First-principles data

formula  space group  theory  cell volume V [Å³]  number of formula units Z
HfZrCl4  No. 6  BEEF-vdW  135.1  1